Calculated properties

r2SCAN+U run on Tutton salt Rb₂Mn(SO₄)₂·6H₂O finished: quadrupole coupling size (Mn) = 22.5 MHz, highest NQR line (Mn) = 6.42 MHz, field gradient Vzz (S) = -0.69 ×10²¹ V/m², field gradient's asymmetry (S) = 0.58, quadrupole coupling size (S) = 1.16 MHz, highest NQR line (S) = 0.612 MHz
DFT (r2SCAN) run on Sc2InIrO8 [Cmmm] finished: resistivity times mean free path along worst axis = 214 ×10⁻¹⁶ Ω m², spin polarisation of current = 99 %
DFT (r2SCAN) run on Y5Pt2In4 [Pbam] finished: nearest neighbours (Y–Pt) = 2.83 Å, nearest neighbours (Pt–In) = 2.93 Å, nearest neighbours (Y–In) = 3.21 Å
DFT (r2SCAN) run on MnCoPdGa [F4̄3m, No. 216] finished: states at the Fermi level per eV per atom of its element (Mn 3d) = 0.25, states at the Fermi level per eV per atom of its element (Co 3d) = 0.26, states at the Fermi level per eV per atom of its element (Pd 4d) = 0.11, states at the Fermi level per eV per atom of its element (Ga 4s) = 0.037, states at the Fermi level per eV per atom of its element (Ga 4p) = 0.23
r2SCAN shifted to the HSE06 gap run on rock-salt lithium chloride [Fm3̄m, No. 225] finished: refractive index at long wavelengths = 1.71, electronic permittivity = 2.93, refractive index at 589 nm = 1.73, Abbe number = 52, onset of direct absorption at 1 per μm = 7.79 eV, calculated onset above band gap = 0.01 eV [lab value: refractive index 1.66 (rocksalt, single crystal), electronic permittivity 2.7 (table mostly at 300 K)]
hybrid DFT (HSE06) run on calcite CaCO3 [R-3c], Ca 2p3/2 core level finished: binding energy from the valence band top = 343.40 eV
r2SCAN+rVV10 run on Pb₄O₂SCl₂ [C2/m, No. 12] finished: field gradient Vzz (O) = 1.55 ×10²¹ V/m², field gradient's asymmetry (O) = 0.49, quadrupole coupling size (O) = 0.960 MHz, highest NQR line (O) = 0.276 MHz, field gradient Vzz (S) = -6.00 ×10²¹ V/m², field gradient's asymmetry (S) = 0.19
DFT (r2SCAN) run on Ta₃Mo₂Rh [Cmmm, No. 65] finished: field gradient Vzz (Mo) = -5.13 ×10²¹ V/m², field gradient's asymmetry (Mo) = 0.09, quadrupole coupling size (Mo) = 2.73 MHz, highest NQR line (Mo) = 0.817 MHz, field gradient Vzz (Rh) = 8.61 ×10²¹ V/m², field gradient's asymmetry (Rh) = 0.10
G₀W₀@r2SCAN run on In2AlAs3 [Cmc21], start: r²SCAN finished: least direct gap by G0W0 from r2SCAN = 1.39 eV, excess of the least direct gap over the band gap by G0W0 from r2SCAN = 0.00 eV
r2SCAN+U run on ordered K₂.₅Na₀.₅CeS₃O₁₂ [C2/m, No. 12] finished: electron density of states mass = 33 m_e, effective density of conduction states at 300 K = 4.7e+21 per cm³, distance to the next conduction band of its spin = 0.00 eV, distance to the conduction bottom of the other spin = 0.89 eV, hole density of states mass = 27 m_e, effective density of valence states at 300 K = 3.5e+21 per cm³
PBEsol+DMFT at 600 K with a fixed double counting, paramagnetic run on Co₃NiIn₆ [Cm, No. 8], double counting: fixed, bands: pbesol, kelvin: 600 finished: paramagnet's gap by DMFT = 0.0 eV, mass enhancement by DMFT = 1.68, electronic heat capacity coefficient γ by DMFT, per formula unit = 37.6 mJ/(mol K²), paramagnet's largest lasting local moment along one axis by DMFT = 0.49 μB, largest instantaneous local moment along one axis by DMFT = 1.47 μB
r2SCAN+rVV10 run on Rb₂MgPaSe₄ [P2/m, No. 10] finished: magnetic moment = 0.00 μB/atom